Calculations on chlorine on the oxygen site in MoO3-II (atomic position 2e: 0.23, 0.25, 0.45) with HSE (remark: further charges may be stable) yield a 0–0 transition energy for hole capture starting from charge state 0 of 2.37 eV, a relaxation energy for hole capture in charge state 0 of 0.69 eV, a mean phonon energy of the q → q + 1 hole-capture transition with q = 0 of 84 meV, a lower bound to the Huang-Rhys S factor for hole capture at a centre in charge state 0 of 8.2, a classical activation energy for non-radiative capture of a hole by the defect with charge 0 of 1.01 eV and a PL peak position for radiative hole capture by the 0 charge state of 1.67 eV.
With r²SCAN+rVV10, we obtain for As2O5 [P41212] a net spin moment of 0.00 μB/atom.
With r²SCAN, we obtain for Ba2BiCuO6 [I4/mmm] an absorptive part of the interband relative permittivity at 3 eV of 3.8 and an absorptive part of the interband relative permittivity at 5 eV of 1.5.
With HSEsol, we obtain for AlB2-type YB2 [P6/mmm] a D(E) averaged from about 0.4 eV below to about 0.4 eV above EF of 0.246 states/eV per atom.
With r²SCAN, we obtain for a neutral missing oxygen atom in sillenite-type Bi12SiO20 (24f position, fractional coordinates 0.01, 0.37, 0.75, oxygen-rich environment) a formation enthalpy of 3.28 eV.
With r²SCAN+U+rVV10 shifted to the HSE06 gap, we obtain for Fe3(O2)4(PO4)2 [P-1] a calculated absorption onset relative to the band gap of 0.42 eV, a photon energy at which the direct absorption coefficient reaches 10 μm⁻¹ of 3.67 eV, an α_dir(589 nm) of 0.00 per μm and an ideal solar conversion efficiency of a 0.5 micron thick PV cell without phonon-assisted absorption of 5.7 %.
Calculations on a (001) film of HfTi2VO8 (about 10 Å thick (on the ordered crystal's own axes)) with HSE yield a highest spin magnetic moment among all atomic sites of 0.842 μB.
Calculations on YDyGeCl2 [P3m1] with HSE (remark: 4f levels left out) yield a calculated band-gap energy of 0.40 eV.
With HSE06 + SOC, we obtain for the Ga0.6875Al0.3125As/Ga0.8125Al0.1875As heterojunction (substrate: GaP0.5625Sb0.4375(001)) a conduction band offset (Ga0.8125Al0.1875As relative to Ga0.6875Al0.3125As) of -0.106 eV, a valence band offset (Ga0.6875Al0.3125As relative to Ga0.8125Al0.1875As) of -0.0742 eV, a calculated band gap Eg of Ga0.6875Al0.3125As of 1.53 eV and a calculated band gap Eg of Ga0.8125Al0.1875As of 1.35 eV.
With r²SCAN, we obtain for MgCd3O4 [P-43m] (-0.75% uniaxial strain along [110]) a lowest zone-centre optic mode frequency (negative when imaginary) of 78.63 cm⁻¹.
With BEEF-vdW, we obtain for a neutral missing cadmium atom (site 1 of 2) in Zn2CdS3 [Cm] (36 atoms per supercell, pure elements as reference) (remark: doubtful: it includes the strain energy of another functional's geometry) a formation enthalpy of 3.24 eV.
Calculations on NiAg2CaF6 [Pmmn] with r²SCAN+U yield an effective density of states for holes at T = 300 K of 1.9e+21 cm^-3, a splitting between the top valence band and the next same-spin band of 0.00 eV and a separation of the valence-band edges of the two spin channels of 0.14 eV.
With HSE, we obtain for Ta2AlLaO8 [P2] a calculated band-gap energy of 5.26 eV.
Calculations on NiMnSeS [P-4m2] ((4+4) SL) with r²SCAN+rVV10 yield a volumetric mass density of 5.447 g/cm³, a mean nearest-neighbour distance of 2.226 Å, a lattice parameter a of 3.606 Å, a c-axis length of 21.06 Å, an average distance between S and its 4 nearest neighbours of 2.179 Å and an average distance between Se and its 4 nearest neighbours of 2.312 Å.
With r²SCAN, we obtain for a (130)-oriented surface of Ti2Ge3Si [C2221] (outermost layer Ti2Ge3Si, subsurface Ti2Ge3Si) a vertical relaxation of surface titanium (negative towards the centre of the slab) of -0.13 Å and a vertical relaxation of surface silicon (negative towards the centre of the slab) of -0.14 Å.
Calculations on Al2PtY [Pnma] with r²SCAN yield a plasma energy of 2.83 eV, a Fermi velocity vF (rms) of 4.74 ×10⁵ m/s, a product of electrical resistivity ρ and carrier mean free path λ of 30.5 ×10⁻¹⁶ Ω m², a minimum plasma frequency of 2.06 eV, a highest plasma frequency ωp in any direction of 3.83 eV and a resistivity–mean free path product along the best axis of 17.5 ×10⁻¹⁶ Ω m².
With GGA-PBEsol, we obtain for Ga2IrRu [Fm-3m] an atomic volume of 13.5 Å3/atom.
Calculations on hollandite-type MnO2 (T = 600 K) with r²SCAN+U yield a κ-weighted median phonon group velocity for transport along the least conductive direction of 3.1 km/s and a median relaxation time of heat-carrying phonons along the lowest-κ direction of 17 ps.
With r²SCAN, we obtain for BeP2 [P41212] an electron density-of-states effective mass of 1.8 m_e, an effective density of states for electrons at T = 300 K of 6.1e+19 cm^-3, an E_CB2 − E_CB1 of 0.13 eV, a valence-band hole effective mass of 0.62 m_e, a m*_DOS,h of 1.6 m_e and an effective density of states for holes at T = 300 K of 5.1e+19 cm^-3.
Calculations on SrNiCo2F8 [P2/m] with r²SCAN+U shifted to the HSE06 gap yield a photon energy at which the direct absorption coefficient reaches 1 μm⁻¹ of 5.62 eV, a calculated absorption onset relative to the band gap of 0.47 eV, a photon energy at which the direct absorption coefficient reaches 10 μm⁻¹ of 6.49 eV, an α_dir(589 nm) of 0.00 per μm and an ideal solar conversion efficiency of a 0.5 micron thick PV cell without phonon-assisted absorption of 0.0 %.
Calculations on GaAgSeTe [Cc] (1.5 GPa) with HSE yield a calculated band-gap energy of 1.33 eV.
With HSEsol, we obtain for a neutral Pd vacancy in Be12Pd [I4/mmm] (52-atom cell) a D(E) averaged from about 0.4 eV below to about 0.4 eV above EF of 0.145 states/eV per atom.
Calculations on Al4GaV4 [I4/mmm] with r²SCAN yield an electron occupation of the 3p subshell per aluminum atom of 2.3 and a centroid of the occupied Al 3p PDOS (EF = 0) of -4.13 eV.
Calculations on amorphous As–Te–Se (5 at.% As, 58 at.% Te and 37 at.% Se) with r²SCAN+rVV10 (remark: a learned potential made the glass) yield a harmonic specific heat at 500 K of 0.231 kJ/(kg K) and a harmonic specific heat at 600 K of 0.232 kJ/(kg K).
Calculations on LaCrO3 [Pnma] (at 300 K) with r²SCAN+U yield a median free path of the heat carriers of 56 nm, a median heat-carrier speed of 3.3 km/s and a median relaxation time of heat-carrying phonons of 16 ps.
With r²SCAN, we obtain for TaGd2NaO6 [P21/c] an electron occupation of the 5d subshell per gadolinium atom of 1.2, a normalized first moment of the occupied Gd 5d projected density of states about the VBM of -2.33 eV, an electron occupation of the 4f subshell per gadolinium atom of 7.1, a normalized first moment of the occupied Gd 4f projected density of states about the VBM of -2.21 eV, an electron occupation of the 5d subshell per tantalum atom of 2.3 and a normalized first moment of the occupied Ta 5d projected density of states about the VBM of -3.30 eV.
Calculations on BiY3O7 [Cmcm] with GW (G0W0 from r²SCAN) yield a calculated smallest direct band-gap energy Eg,dir of 3.55 eV, a QP renormalization factor Z_VBM of 0.75, a spectral weight of the quasiparticle peak at the CBM of 0.80, a calculated band-gap energy (incl. SOC) of 3.38 eV and a calculated direct gap Eg,dir with spin-orbit coupling included of 3.59 eV.
Calculations on a neutral Ti-on-Si antisite (7-fold site) in TiCoNi2Si2 [P21/m] (24-atom cell) with HISS yield a D(E) averaged from about 0.4 eV below to about 0.4 eV above EF of 0.371 states/eV per atom.
With r²SCAN+rVV10, we obtain for antiperovskite SnBa3O [Pm-3m] a reflectance at 450 nm of 32 %, a reflectance at 550 nm of 39 %, a reflectance at 633 nm of 40 % and a reflectance at 650 nm of 39 %.
Calculations on CuSr2O4 [I4/mmm] with r²SCAN yield a net spin moment of 0.00 μB/atom.
Calculations on Ba3MgGa [Cmcm] with r²SCAN+rVV10 yield a Mg-site Vzz of -0.15 ×10²¹ V/m², an EFG asymmetry parameter η at the Mg site of 0.33, a magnitude of the Mg quadrupole coupling constant of 0.733 MHz, a maximum magnesium nuclear quadrupole resonance (NQR) frequency of 0.215 MHz, a Ga-site Vzz of 0.54 ×10²¹ V/m² and an EFG asymmetry parameter η at the Ga site of 0.46.
Calculations on nitrogen on the oxygen site in KS2O3 [Cc] (4a (0.12, 0.06, 0.44)) with r²SCAN with HSE06 band edges yield an E_ZPL (electron capture, initial charge 0) of 2.96 eV, a ⟨ħω⟩ (e⁻ capture, initial q = 0) of 82 meV and a PL FWHM (300 K, electron capture, initial charge 0) of 0.81 eV.